{"formula": "Ag₂ZnIn₂S₅", "sg": "No. 8", "xc": "r2SCAN", "remark": "signs depend on the cell's orientation", "piezoelectric charge coefficient d31 [pC/N]": -3.6, "piezoelectric charge coefficient d32 [pC/N]": 3.5, "piezoelectric charge coefficient d33 [pC/N]": 0.3, "piezoelectric charge coefficient d35 [pC/N]": -5.9}
{"formula": "MnCr₂TiO₆", "sg": "No. 146", "xc": "r²SCAN + spin-orbit coupling", "magnetic anisotropy constant K [MJ/m³]": -0.022, "magnetic anisotropy ΔE [meV per magnetic atom]": -0.0047, "magnetic polarization J (spin only) [T]": 0.11}